1. Pt2HgO6 (No. 58): r2SCAN, intrinsic part, bands filled at 300 K spin Hall conductivity (r2SCAN) 209 ħ/e S/cm, r²SCAN intrinsic SHC for a spin current polarized along its flow direction 183 ħ/e S/cm
2. TaAl2ZnS6 (No. 8): r2SCAN+rVV10 E_form -1.19 eV atom⁻¹
3. TcLi2F6 (No. 164): WC (remark: doubtful: the average over energy may be far from the value at the Fermi level itself, and can even change the other way) D(E) averaged from about 0.2 eV below to about 0.2 eV above EF 1.791 states/eV per atom
4. Fe6RhPd (Cmmm): r2SCAN + SOC magnetocrystalline anisotropy K 0.60 MJ/m³, magneto-crystalline anisotropy energy E_MCA 0.063 meV per magnetic atom, anisotropy field 0.69 T, magnetic hardness parameter κ 0.40, upper limit of the energy product 819 kJ/m³, magnetic polarization J (spin only) 2.19 T
5. KCO2H (No. 63): GGA-PBEsol V/N 13.6 Å³/atom
6. Mg5Pt6Zn (Immm): r²SCAN Fermi-level density of states 0.28 per eV per atom
7. Na6MgS4 (P63mc), Mg vacancy, in the growth that favours it most: r2SCAN with HSE06 band edges (remark: further charges may be stable) formation energy at the VBM for charge state -2 5.05 eV
8. Ca2V2O7 (P-1), holes: r2SCAN + SOC (remark: The holes are so heavy that they may hop rather than move in bands, which the calculation assumes) Seebeck coefficient (1e+18 cm⁻³ doping, 600 K) 785 μV/K, Seebeck coefficient (1e+19 cm⁻³ doping, 600 K) 587 μV/K, Seebeck coefficient (1e+20 cm⁻³ doping, 600 K) 389 μV/K, Seebeck coefficient (1e+21 cm⁻³ doping, 600 K) 195 μV/K
9. PaRuGe (Pnma): r²SCAN V/N 19.2 Å³/atom
10. Zn15Ag2Ca2 (No. 166): r²SCAN (remark: metallic, and in good metals electrons carry most of the heat) K/G 1.88, speed of longitudinal sound waves 4.48 km s⁻¹, shear sound velocity 2.50 km s⁻¹, average elastic wave velocity vm 2.78 km s⁻¹, Debye temperature TD 328 K, minimum lattice contribution to the thermal conductivity 0.83 W m-1 K-1
11. AlPt2Y (No. 194): r²SCAN ε1 at 633 nm -5.2, imaginary relative permittivity (2nk) at 633 nm 11
12. ScNi2Ga (Fm-3m): r²SCAN calculated Eg 0.00 eV
13. Cs2SiAsP (No. 46): PBEsol+D3(BJ) mh* (harmonic average over directions) 0.607 m₀, mixing energy relative to Cs2SiP2 and Cs2SiAs2 in the Ibam structure 1.944 meV per atom
14. Na2InSn2Cl7 (Imm2): r2SCAN+rVV10 calculated Eg 2.27 eV
15. SeO2 (Pmc21): HSE06+D3 a-axis lattice constant 5.071 angstrom, b 4.502 angstrom, ρ 4.138 g/cc, mean nearest-neighbour distance 1.676 angstrom, minimum distance from O to its nearest neighbors 1.617 angstrom, first-shell O bond distance (max.) 1.791 angstrom; vs experiment: SeO2 (selenolite, P42/mbc): density = 4.16 g/cm³ (calculated from X-ray cell)
16. alpha-AlTmB4, neutral Al monovacancy (VAl), Al-rich: r²SCAN unrelaxed defect formation energy 1.17 eV
17. MnZrC (No. 189): r²SCAN optical reflectivity R at 450 nm 46 %, optical reflectivity R at 550 nm 55 %, optical reflectivity R at 633 nm 54 %, optical reflectivity R at 650 nm 53 %
18. SrRu2Ge3 (Cmcm): r²SCAN bare plasma frequency ωpl 3.72 eV, rms band velocity at the Fermi level 4.79 ×10⁵ m/s, product of resistivity and mean free path 18.0 ×10⁻¹⁶ Ω m², minimum plasma frequency 3.55 eV, largest principal plasma frequency 3.86 eV, electrical resistivity times electron mean free path (ρ·λ) for transport along the best axis 16.2 ×10⁻¹⁶ Ω m²
19. BN on PtSeTe: HSE06 with r2SCAN's spin-orbit shift calculated Eg(PtSeTe) 1.13 eV, calculated Eg(BN) 5.65 eV
20. Nb(110) with a trigonal Si3N4(10-10) overlayer: r2SCAN+rVV10 (remark: this method missed its lab check) out-of-plane ε∞ of the film 4.07
21. EuLi2SiO4 (No. 152): r²SCAN occupation n_2p per O atom 5.1, centre of gravity of the occupied O 2p states with respect to the top of the valence band -6.44 eV
22. CoEuTeO6 (No. 163): HSE calculated minimum direct energy gap 2.77 eV
23. Zn2Cu2Sr3As4 (No. 164): r²SCAN Sr RMS displacement per axis at 298 K 0.091 angstrom, Cu RMS displacement per axis at 298 K 0.096 angstrom, Zn RMS displacement per axis at 298 K 0.105 angstrom, As RMS displacement per axis at 298 K 0.087 angstrom
24. Al3BC3 (No. 185): r²SCAN second-order elastic constant C11 301 GPa, second-order elastic constant C12 107 GPa, second-order elastic constant C13 59.8 GPa, second-order elastic constant C33 378 GPa, second-order elastic constant C44 29.2 GPa